PBEsol+DMFT predicts that Au2Ni(110) [#139] (4.0-Å-thick slab) has a Sommerfeld parameter γ of 40.38 mJ/(mol K²).
PBEsol+DMFT gives RuSc6Te2 [#189] (-0.75% uniaxial deformation along [1-100]) a Sommerfeld parameter γ of 26.307 mJ/(mol K²).
r²SCAN gives PtSc3Si3 [#12] an E above hull of 27 meV/atom, a cohesion energy of 5.57 eV/atom, a D(EF) of 0.41 per eV per atom, a Sommerfeld constant without mass enhancement of 6.72 mJ/(mol K²), a calculated density of 5.60 g cm⁻³ and a formation energy E_f calculated with spin–orbit coupling (SOC) of -1.026 eV/atom.
r²SCAN gives B5Fe3La2 [#5] an E above hull of 112 meV/atom, a cohesion energy of 5.56 eV/atom, a D(EF) of 0.39 per eV per atom, a Sommerfeld constant without mass enhancement of 9.2 mJ/(mol K²) and a calculated density of 6.36 g cm⁻³.